Simulation summary

BaP3 in C2/m | PET-OMat-S (machine-learned potential) | volume of the conventional unit cell (16 atoms) 406.6 Å³
Y13Rh4Sb9Te4 in R3 | r2SCAN meta-GGA | volume of the unit cell (hexagonal axes, 90 atoms) 2502 Å³
CuTh2(PO4)3 in C2/c | r2SCAN meta-GGA | unit cell volume (72 atoms) 998.6 Å³ | volume per atom 13.87 Å³
CaVZnF6 in P312 | HSE06 hybrid DFT | cell volume (9 atoms) 121.1 Å³ | volume per atom 13.45 Å³